Computed values

| Crystal | Space group | Functional | Colour CIELAB (L*) | Colour CIELAB (a*) | Colour CIELAB (b*) | Colour CIELAB (C*) |
|---|---|---|---|---|---|---|
| CaAgTl | #187 | r²SCAN | 83 | -5 | -3 | 6 |
| BaPt2SnSb | #11 | r²SCAN | 78 | 2 | 13 | 14 |
| SmCH | #12 | r²SCAN | 75 | -2 | 5 | 6 |
| Ni3CoS4 | #215 | r²SCAN | 73 | 1 | 7 | 7 |
| ZrMn2C2 | #164 | r²SCAN | 75 | 2 | 2 | 3 |
| Y2Ir3Si | P63/mmc | r²SCAN | 75 | 1 | -6 | 6 |
| TiCuIn2 | #123 | r²SCAN | 74 | -1 | 5 | 5 |
| Mg3RhBi | #6 | r²SCAN | 79 | 1 | 2 | 2 |
| PdAuZn6 | #12 | r²SCAN | 87 | 2 | 7 | 7 |
| ErCu2In | Fm-3m | r²SCAN | 77 | -6 | 8 | 10 |
| BaLa2Mg | #99 | r²SCAN | 83 | 1 | 2 | 2 |
| YOsB4 | #55 | r²SCAN | 69 | 0.00 | -2 | 2 |
| Ca4PdZn | #123 | r²SCAN | 87 | -7 | 19 | 20 |
| Pr12Re5C15 | P-62m | r²SCAN | 71 | 0.00 | 0.00 | 0.00 |
| Hf2RhAs | #11 | r²SCAN | 73 | 0.00 | 3 | 3 |
| LiIrB | #70 | r²SCAN | 72 | 0.00 | -2 | 2 |